Simulation summary

r²SCAN gives Zr2In [P63/mmc] a volume of the conventional unit cell (6 atoms) of 134.2 Å³. r²SCAN+D4 predicts that SbIO2F4 [P-1, no. 2] has a unit cell volume (16 atoms) of 279.5 Å³ and a volume per atom of 17.47 Å³. r²SCAN gives LiB6C [Amm2] a cell volume V of 237.8 Å³ and a number of formula units Z of 4. LDA gives CuTlO2 (copper thallium oxide) [R-3m, no. 166] a volume of the conventional unit cell (hexagonal axes) of 181.5 Å³, a number of formula units Z of 3 and a volume per atom of 15.12 Å³.